We ran r²SCAN on LuCrC2 in P63/mmc and found that its unit cell volume (8 atoms) is 89.92 Å³.
We ran r²SCAN0 on monoclinic Hf4Ca23GeO32 in Cm, no. 8 and found that its unit cell volume (120 atoms) is 1726 Å³.
When Zr2RuNiBi2 in I-42d is calculated with GGA-PBEsol, the unit cell volume is 496.0 Å³, the number of formula units Z is 4 and the volume per atom is 20.66 Å³.
We ran r²SCAN on orthorhombic Ga2Ge in Cmce, no. 64 and found that its unit cell volume (Z = 8) is 476.6 Å³.
When monoclinic SnRhTe in P21/c, no. 14 is calculated with PET-OMat-S (machine-learned potential), the unit cell volume (Z = 4) is 276.8 Å³ and the volume per atom is 23.06 Å³.
We ran GGA-PBEsol on monoclinic CdCu2GeSeTe3 in Cm, no. 8 and found that its unit cell volume is 424.1 Å³ and its number of atoms in the cell is 16.
When trigonal CuPd2Pt3 in P-3m1, no. 164 is calculated with GGA-PBEsol, the unit cell volume (6 atoms) is 85.84 Å³.
When tetragonal Ru15Sr8Sb16 in P-4m2, no. 115 is calculated with SCAN, the unit cell volume (39 atoms) is 884.9 Å³.
When tetragonal NiTiZr2 in P4/mmm, no. 123 is calculated with PET-OMAD-S (machine-learned potential), the unit cell volume (Z = 1) is 70.42 Å³.
When Ru3PtPdNi in Pmm2 is calculated with GGA-PBE, the unit cell volume is 83.38 Å³, the number of formula units Z is 1 and the volume per atom is 13.90 Å³.
We ran PET-MAD-S 1.6 (machine-learned potential) on monoclinic W2VGe3Si3 in Cm, no. 8 and found that its unit cell volume (18 atoms) is 250.5 Å³ and its volume per atom is 13.91 Å³.
When monoclinic nickel pyrovanadate in C2/c, no. 15 is calculated with GGA-PBEsol (remark: not the ground state), the unit cell volume is 562.8 Å³ and the number of formula units Z is 4.
We ran r²SCAN on cubic Fe23Mg6 in Fm-3m, no. 225 and found that its unit cell volume (Z = 4) is 1590 Å³.
When Sr2HfTiO6 in I4/m is calculated with PBE+U, the unit cell volume is 263.7 Å³, the number of atoms in the cell is 20 and the volume per atom is 13.18 Å³.
We ran PET-OMat-S (machine-learned potential) on trigonal Ru3TaN4 in P-3m1, no. 164 and found that its unit cell volume (Z = 1) is 87.46 Å³ and its volume per atom is 10.93 Å³.
When SnC in R3m is calculated with MACE-MPA-0 (machine-learned potential), the unit cell volume (hexagonal axes) is 677.8 Å³ and the number of atoms in the cell is 42.
When monoclinic Ga2Ag2SSe3 in C2, no. 5 is calculated with r²SCAN+D3(BJ), the unit cell volume is 373.9 Å³ and the number of formula units Z is 2.
When triclinic Ge2H7N3O2 in P-1, no. 2 is calculated with rVV10, the unit cell volume is 301.7 Å³ and the number of formula units Z is 2.
We ran r²SCAN+D3(BJ)-ATM on trigonal InCu2LaO4 in P-3m1, no. 164 and found that its unit cell volume (Z = 1) is 127.2 Å³ and its volume per atom is 15.90 Å³.
We ran r²SCAN+rVV10 on tetragonal Pb6CoLa in P4/mmm, no. 123 and found that its unit cell volume is 231.5 Å³ and its number of atoms in the cell is 8.
We ran GGA-PBEsol on monoclinic BiTl2Na2Cs2Sb in Pm, no. 6 and found that its unit cell volume (Z = 1) is 309.3 Å³ and its volume per atom is 38.66 Å³.
We ran SevenNet-0 (machine-learned potential) on Cu in Fm-3m and found that its unit cell volume (4 atoms) is 47.14 Å³.
When cubic AlZnTi6 in Fm-3m, no. 225 is calculated with r²SCAN, the unit cell volume (32 atoms) is 524.5 Å³ and the volume per atom is 16.39 Å³.
When tetragonal Th4N4I3Br in I4mm, no. 107 is calculated with PET-MAD-S 1.6 (machine-learned potential), the unit cell volume is 637.7 Å³ and the number of formula units Z is 2.